## cubic LiBr(100)/trigonal AgScSe$_2$(10$\bar{1}$4) junction, coincidence cell 2
r2SCAN+rVV10 with HSE06 band edges results
band offset VBM(LiBr) − VBM(AgScSe$_2$): -2.29 eV
band offset CBM(LiBr) − CBM(AgScSe$_2$): 2.49 eV

## ScNb$_4$MoB$_{12}$(0001) slab (P6/mmm, hexagonal)
r2SCAN meta-GGA results
surface energy per unit area: 2.29 J m-2

## ordered K$_{0.25}$Rb$_{0.75}$LiTe (P$\bar{1}$, triclinic)
PBEsol+D4 results
polycrystalline transverse sound velocity: 1.763 km/s
Debye temperature Θ$_D$ from the average sound velocity: 187.7 K

## La$_2$ScTiO$_6$ (P2$_1$/c, monoclinic)
r2SCAN+U results
Θ$_{CW}$: 0.98 K

## Ba$_2$Cu$_2$ZrS$_5$ (C2/m, monoclinic)
r2SCAN meta-GGA results
Fröhlich polaron constant α of conduction electrons: 1.71
electron-polaron binding energy E$_b$: 45 meV
electron polaron effective mass: 0.82 m0
Fröhlich electron-phonon coupling parameter for holes: 1.82
polaron binding energy for holes: 47 meV
m* (hole polaron): 1.0 m0

## V$_2$MoCr (F$\bar{4}$3m, cubic), +3% equibiaxial strain in (001)
MS1 results
calculated E$_g$: 0.00 eV

## MgZr$_3$O (Cmcm, orthorhombic)
r2SCAN meta-GGA results
optical dielectric constant (real part, 633 nm): 0.39
Im(ε) at 633 nm: 22

## double perovskite Sr$_2$DyNbO$_6$, oxygen vacancy defect, site multiplicity 4, Wyckoff letter e, coordinates 0.18 0.02 0.27
HSE06 hybrid DFT results
remark: further charges may be stable; 4f levels left out
(2+/+) defect level above the top of the valence band: 3.62 eV
(2+/+) defect level below the bottom of the conduction band: 1.25 eV
(+/0) defect level above the top of the valence band: 4.37 eV
(+/0) defect level below the bottom of the conduction band: 0.50 eV

## TaCoZn (Cmcm, orthorhombic)
r2SCAN meta-GGA results
density of electronic states at ε$_F$: 0.58 per eV per atom

## orthorhombic silicon diphosphide (Pbam, orthorhombic), T/K = 600
r2SCAN+rVV10 results
phonon thermal conductivity: 16 W m-1 K-1
isotopically pure lattice thermal conductivity: 16 W m-1 K-1
lattice thermal conductivity of a polycrystal with 100 nm grains: 9.4 W m-1 K-1
lattice contribution to the thermal diffusivity: 8.2 mm²/s
isochoric heat capacity Cv: 1.90 MJ/(m³ K)
heat-capacity-weighted relative anharmonic linewidth (% of phonon frequency): 0.93

## La$_2$RhSi$_3$ (P6/mmm, hexagonal)
r2SCAN meta-GGA results
average volume per atom: 21.7 Å3/atom

## Pr4Ga2O9 (P21/c), Mg on Ga's site, site 4e at 0.15 0.19 0.62, in the growth that favours it most
r2SCAN with HSE06 band edges results
remark: further charges may be stable
E$_f$(q = 0, E$_F$ = E$_{VBM}$): 1.77 eV
E$_f$(q = -1, E$_F$ = E$_{VBM}$): 3.00 eV

## BaSrZnF6 (P-31c)
r2SCAN meta-GGA results
hole effective mass m$_h$* in the (001) plane: 12 m0
m*$_h$,∥c: 6.3 m0

## BaZn$_2$(AsO$_4$)$_2$ (R$\bar{3}$, rhombohedral), T/K = 600
r2SCAN meta-GGA results
phonon thermal conductivity: 1.3 W m-1 K-1
isotopically pure lattice thermal conductivity: 1.3 W m-1 K-1
lattice thermal conductivity of a polycrystal with 100 nm grains: 1.2 W m-1 K-1
lattice contribution to the thermal diffusivity: 0.45 mm²/s
isochoric heat capacity Cv: 2.90 MJ/(m³ K)
heat-capacity-weighted relative anharmonic linewidth (% of phonon frequency): 7.1

## SrCo$_2$Si$_2$ (Cmcm, orthorhombic)
r2SCAN meta-GGA results
ρλ figure of merit along the worst transport axis: 595 ×10⁻¹⁶ Ω m²

## Mg$_2$WO$_5$ (Cmcm, orthorhombic)
r2SCAN meta-GGA results
shear modulus of elasticity: 62.7 GPa
Young's modulus: 163 GPa
Poisson's ratio ν: 0.30
crystal density: 5.42 g/cm³
bulk modulus −V(∂P/∂V): 124 GPa
universal anisotropy: 1.2
expt.: Mg2WO5 (monoclinic): density = 5.6 g/cm³

## Cr(110) coating on Sr-terminated SrMoO$_3$(001)
r2SCAN+rVV10 results
work of separation W$_{sep}$: 1.39 J m-2
work of adhesion (capped at twice the metal surface energy): 1.39 J m-2
equilibrium contact angle: 124 degrees
separation between the metal and substrate slabs: 2.37 Å

## TiPtGe (P6$_3$/mmc, hexagonal)
DFT (PBEsol) results
min. optical phonon freq. at Γ (imag. as negative): -43.82 cm⁻¹

## magnesia (R$\bar{3}$m, rhombohedral)
DFT (PBEsol) results
min. optical phonon freq. at Γ (imag. as negative): 58.06 cm⁻¹
lattice thermal conductivity at 300 K, averaged over x, y and z: 19.20 W m-1 K-1
phonon thermal conductivity perpendicular to the c-axis at 300 K: 21.64 W m-1 K-1
c-axis κ$_{lat}$ at 300 K: 14.32 W m-1 K-1
average lattice thermal conductivity of the isotopically pure crystal at 300 K: 20.86 W m-1 K-1
expt.: MgO (Fm-3m): thermal conductivity = 34.3 W/(m K) (298 K), thermal conductivity = 34.3 W/(m K) (ceramic, 293 K, 3-7% porosity); MgO (cubic, Fm-3m): thermal conductivity = 37.7 W/(m K) (311 K)

## YCu$_5$In$_7$ (Imm2, orthorhombic)
r2SCAN meta-GGA results
reflectivity at 450 nm: 70 %
reflectivity at 550 nm: 71 %
reflectivity at 633 nm: 71 %
reflectivity at 650 nm: 71 %

## Hf$_3$Cu$_4$ (I4/mmm, tetragonal)
r2SCAN meta-GGA results
K$_0$: 141 GPa

## nadorite (PbSbO$_2$Cl)
HSE06 hybrid DFT results
calculated E$_g$: 2.84 eV

## LaCuSn$_2$ (Cmcm, orthorhombic)
r2SCAN meta-GGA results
5d orbital population per La atom (occupied states): 2.2
lanthanum 5d band centre (filled states only, Fermi level at zero): -2.41 eV
4f orbital population per La atom (occupied states): 0.2
lanthanum 4f band centre (filled states only, Fermi level at zero): -1.64 eV
3d orbital population per Cu atom (occupied states): 9.7
copper 3d band centre (filled states only, Fermi level at zero): -3.69 eV

## HfZr$_{12}$Bi$_3$ (Pmmm, orthorhombic)
r2SCAN meta-GGA results
5d orbital population per Hf atom (occupied states): 3.0
hafnium 5d band centre (filled states only, Fermi level at zero): -1.11 eV
4d orbital population per Zr atom (occupied states): 3.2
zirconium 4d band centre (filled states only, Fermi level at zero): -1.33 eV
6s orbital population per Bi atom (occupied states): 1.6
bismuth 6s band centre (filled states only, Fermi level at zero): -11.79 eV

## K4NiF6 (R-3c)
r2SCAN+U results
minimum nickel–fluorine bond distance d$_{min}$: 2.03 Å
minimum potassium–fluorine bond distance d$_{min}$: 2.56 Å

## LaPd$_6$Au (P4/mmm, tetragonal)
r2SCAN meta-GGA results
Bader partial charge averaged over La sites: 1.45 e
Bader partial charge averaged over Pd sites: -0.21 e
Bader partial charge averaged over Au sites: -0.20 e

## Sr$_2$Mn(PO$_4$)(P$_2$O$_7$) (P2$_1$/c, monoclinic)
r2SCAN+U results
C44: 32.4 GPa
C55: 39.0 GPa
C66: 38.6 GPa
C15: 1.4 GPa
C25: 7.0 GPa
C35: 15.4 GPa

## AlB2-type YB2 (P6/mmm), Pd substituting for Y, 1 in 18
r2SCAN meta-GGA results
remark: doubtful: it includes the strain energy of another functional's geometry
ΔE$_{sub}$: 2.20 eV

## ZnIn$_3$BiTe$_4$ (P1, triclinic)
PET-OMat-S+D3(BJ) (machine-learned potential) results
shear modulus (VRH average): 15.23 GPa
Hill Young's modulus E$_H$: 38.26 GPa
VRH Poisson's ratio: 0.256
longitudinal sound velocity v$_l$ (polycrystalline): 2.759 km/s
polycrystalline transverse sound velocity: 1.579 km/s
Debye temperature Θ$_D$ from the average sound velocity: 161.1 K

## glassy TiO$_2$-MgO (49 mol% MgO, balance TiO$_2$)
r2SCAN+rVV10 results
remark: a learned potential made the glass
volumetric mass density: 3.59 g/cm³

## CrSbSe (P2$_1$3, cubic)
r2SCAN meta-GGA results
3d orbital population per Cr atom (occupied states): 4.8
Cr 3d-band center vs. VBM (occupied states): -1.74 eV
5s orbital population per Sb atom (occupied states): 1.7
Sb 5s-band center vs. VBM (occupied states): -8.67 eV
5p orbital population per Sb atom (occupied states): 3.3
Sb 5p-band center vs. VBM (occupied states): -2.22 eV

## C$_{19}$H$_{13}$BrO$_3$S (P$\bar{1}$, triclinic), oxygen vacancy defect, 2i site, fractional coordinates 0.23, 0.6, 0.38, in equilibrium with the competing phases the host would decompose into
r2SCAN+rVV10 with HSE06 band edges results
remark: Its formation energy is below zero at every Fermi level, so either the crystal takes up this defect in bulk, or a competing phase that would limit it isn't listed
ΔH$_f$ (E$_F$ = E$_{VBM}$ + E$_g$/2): -0.20 eV